When SrAu4Sn (F-43m) is calculated with r2SCAN, the reflectance (450 nm) is 51 %, the reflectance (550 nm) is 64 %, the reflectance (633 nm) is 55 % and the reflectance (650 nm) is 51 %. We ran r2SCAN on Ag8In (I4/mmm) and found that its reflectance (450 nm) is 68 %, its reflectance (550 nm) is 90 %, its reflectance (633 nm) is 93 % and its reflectance (650 nm) is 94 %. We ran r2SCAN on CaHg4F12 (I4/mmm) and found that its reflectance (450 nm) is 6 %, its reflectance (550 nm) is 5 %, its reflectance (633 nm) is 4 % and its reflectance (650 nm) is 5 %. When Al8C3N4 (R-3m) is calculated with r2SCAN, the reflectance (450 nm) is 16 %, the reflectance (550 nm) is 16 %, the reflectance (633 nm) is 14 % and the reflectance (650 nm) is 14 %. We ran r2SCAN on SrPd6In6 (Immm) and found that its reflectance (450 nm) is 54 %, its reflectance (550 nm) is 63 %, its reflectance (633 nm) is 63 % and its reflectance (650 nm) is 63 %. When Mn7SnN2 (P4/mmm) is calculated with r2SCAN, the reflectance (450 nm) is 43 %, the reflectance (550 nm) is 45 %, the reflectance (633 nm) is 49 % and the reflectance (650 nm) is 49 %. We ran r2SCAN on Ca3Ag2In (P4/mmm) and found that its reflectance (450 nm) is 49 %, its reflectance (550 nm) is 50 %, its reflectance (633 nm) is 64 % and its reflectance (650 nm) is 66 %. We ran r2SCAN on MgRhAs (P4/nmm) and found that its reflectance (450 nm) is 36 %, its reflectance (550 nm) is 32 %, its reflectance (633 nm) is 39 % and its reflectance (650 nm) is 40 %. When PrAs (Fm-3m) is calculated with r²SCAN+rVV10, the reflectance (450 nm) is 35 %, the reflectance (550 nm) is 33 %, the reflectance (633 nm) is 35 % and the reflectance (650 nm) is 35 %. When PtAuZn2 (I4/mmm) is calculated with r2SCAN, the reflectance (450 nm) is 44 %, the reflectance (550 nm) is 55 %, the reflectance (633 nm) is 68 % and the reflectance (650 nm) is 70 %. We ran r²SCAN+rVV10 on CaY5Sb6 (C2/m) and found that its reflectance (450 nm) is 34 %, its reflectance (550 nm) is 32 %, its reflectance (633 nm) is 34 % and its reflectance (650 nm) is 34 %. We ran r2SCAN on CePt4In (F-43m) and found that its reflectance (450 nm) is 57 %, its reflectance (550 nm) is 55 %, its reflectance (633 nm) is 54 % and its reflectance (650 nm) is 52 %. When TaCo3 (I4/mmm) is calculated with r2SCAN, the reflectance (450 nm) is 60 %, the reflectance (550 nm) is 59 %, the reflectance (633 nm) is 57 % and the reflectance (650 nm) is 57 %. When Hg4Te2SeS (I-42m) is calculated with r²SCAN+rVV10, the reflectance (450 nm) is 31 %, the reflectance (550 nm) is 32 %, the reflectance (633 nm) is 34 % and the reflectance (650 nm) is 34 %. We ran r2SCAN on Y3Mg3Ir2Ga (P-62m) and found that its reflectance (450 nm) is 58 %, its reflectance (550 nm) is 58 %, its reflectance (633 nm) is 60 % and its reflectance (650 nm) is 60 %. When PtAg3 (R-3m) is calculated with r2SCAN, the reflectance (450 nm) is 51 %, the reflectance (550 nm) is 70 %, the reflectance (633 nm) is 76 % and the reflectance (650 nm) is 77 %. We ran r2SCAN on Sc2Pd3In (P-3m1) and found that its reflectance (450 nm) is 30 %, its reflectance (550 nm) is 33 %, its reflectance (633 nm) is 54 % and its reflectance (650 nm) is 59 %. When Zr5ZnBi3 (P63/mcm) is calculated with r2SCAN, the reflectance (450 nm) is 45 %, the reflectance (550 nm) is 49 %, the reflectance (633 nm) is 54 % and the reflectance (650 nm) is 55 %. When HfRhCu (Cmcm) is calculated with r2SCAN, the reflectance (450 nm) is 48 %, the reflectance (550 nm) is 51 %, the reflectance (633 nm) is 55 % and the reflectance (650 nm) is 56 %. We ran r2SCAN on Ba2ZnSn2 (C2/m) and found that its reflectance (450 nm) is 44 %, its reflectance (550 nm) is 46 %, its reflectance (633 nm) is 45 % and its reflectance (650 nm) is 45 %. We ran r2SCAN on AcPd4Al (Cmmm) and found that its reflectance (450 nm) is 54 %, its reflectance (550 nm) is 57 %, its reflectance (633 nm) is 59 % and its reflectance (650 nm) is 60 %. When LaMg2Pd2Sn2 (R-3m) is calculated with r2SCAN, the reflectance (450 nm) is 40 %, the reflectance (550 nm) is 41 %, the reflectance (633 nm) is 37 % and the reflectance (650 nm) is 36 %. When LaSc2O4 (Cmcm) is calculated with r2SCAN, the reflectance (450 nm) is 7 %, the reflectance (550 nm) is 5 %, the reflectance (633 nm) is 19 % and the reflectance (650 nm) is 26 %. We ran r2SCAN on SrAgIn (Pnma) and found that its reflectance (450 nm) is 62 %, its reflectance (550 nm) is 64 %, its reflectance (633 nm) is 61 % and its reflectance (650 nm) is 60 %. We ran r2SCAN on Ba2MgZn3Ga4 (P-4m2) and found that its reflectance (450 nm) is 54 %, its reflectance (550 nm) is 53 %, its reflectance (633 nm) is 48 % and its reflectance (650 nm) is 50 %. When Sr2Ni3ZnGe4 (P-4m2) is calculated with r2SCAN, the reflectance (450 nm) is 36 %, the reflectance (550 nm) is 45 %, the reflectance (633 nm) is 56 % and the reflectance (650 nm) is 57 %. We ran r2SCAN on Y4NiAg3 (P4/mmm) and found that its reflectance (450 nm) is 37 %, its reflectance (550 nm) is 40 %, its reflectance (633 nm) is 49 % and its reflectance (650 nm) is 50 %. We ran r2SCAN on Ni3Si (I4/mmm) and found that its reflectance (450 nm) is 55 %, its reflectance (550 nm) is 61 %, its reflectance (633 nm) is 64 % and its reflectance (650 nm) is 64 %. We ran r2SCAN on NiAs-type IrSn and found that its reflectance (450 nm) is 50 %, its reflectance (550 nm) is 54 %, its reflectance (633 nm) is 59 % and its reflectance (650 nm) is 59 %. We ran r2SCAN on BaSrGa3 (Cmcm) and found that its reflectance (450 nm) is 41 %, its reflectance (550 nm) is 45 %, its reflectance (633 nm) is 53 % and its reflectance (650 nm) is 53 %. When La8AgAl2 (Immm) is calculated with r2SCAN, the reflectance (450 nm) is 65 %, the reflectance (550 nm) is 69 %, the reflectance (633 nm) is 67 % and the reflectance (650 nm) is 67 %. When ScNiIrAl (F-43m) is calculated with r2SCAN, the reflectance (450 nm) is 37 %, the reflectance (550 nm) is 37 %, the reflectance (633 nm) is 45 % and the reflectance (650 nm) is 48 %.